Calculations on Cs2GeH6 [Fm-3m] with DFT-LDA yield a unit cell volume (Z = 4) of 561.4 Å³. Calculations on Ir2MoRuSi8 [P2/m] with PET-OMAD-S (machine-learned potential) (remark: doubtful: it relaxed to a cell whose proportions differ from the given one's by over 8%) yield a volume of the unit cell (12 atoms) of 175.8 Å³. With PBE+U, we obtain for CrK2RbF6 [Fm-3m] a unit cell volume (Z = 4) of 762.0 Å³. Calculations on RbCdInBr6 [P312] with SevenNet-l3i5 (machine-learned potential) yield a unit-cell volume (9 atoms) of 348.8 Å³. Calculations on AlMg7SbTe7 [Pmm2] with r²SCAN+rVV10 yield a unit-cell volume (Z = 1) of 525.3 Å³. Calculations on TiO2 [Fd-3m] with PBEsol+U yield a unit cell volume of 589.7 Å³ and a number of formula units Z of 8. Calculations on PtSSe [R-3m] with HSE06+D3(BJ) yield a unit-cell volume (hexagonal axes) of 338.7 Å³, a number of atoms in the cell of 18 and a volume per atom of 18.82 Å³. Calculations on Nb2Sr3O7 [I4/mmm] with r²SCAN+rVV10 yield a cell volume V of 332.9 Å³, a number of atoms in the cell of 24 and a volume per atom of 13.87 Å³.